{"compound": "NiGaSi2O6", "space_group": "R3", "system": "R3 order with 23% unlike pairs", "method": "DFT-r2SCAN", "maximum local spin moment [μB]": 1.629}
{"compound": "NaLi2MoF6", "space_group": "R-3", "system": "-3% uniaxial strain along [0001]", "method": "DFT (LDA)", "maximum local spin moment [μB]": 2.474}
{"compound": "MnCoO4", "space_group": "C2/m", "system": "2D sheet, 3 layers", "method": "HISS", "maximum local spin moment [μB]": 2.829}
{"compound": "CrOF2", "space_group": "C2/c", "method": "DFT-PBEsol", "maximum local spin moment [μB]": 1.952}
{"compound": "VPtSe3Te", "space_group": "Pm", "system": "2D sheet, 1 layer", "method": "HSE03", "maximum local spin moment [μB]": 1.395}
{"compound": "TiMoTaO6", "space_group": "P-31c", "system": "-3% uniaxial strain along [11-20]", "method": "DFT-r2SCAN", "maximum local spin moment [μB]": 2.405, "strain energy [meV per atom]": 8.940, "σ (uniaxial, tension positive) [GPa]": -8.131}
{"compound": "KNaMnCl6", "space_group": "C2", "system": "spins parallel", "method": "PBEsol+U", "maximum local spin moment [μB]": 3.387}
{"compound": "MnTe", "space_group": "I4/m", "system": "on the lattice of NiTe", "measured": "unstrained MnTe (NiAs type, P63/mmc): ordered moment 5 μB (for Mn)", "method": "DFT-HSE06", "maximum local spin moment [μB]": 4.184}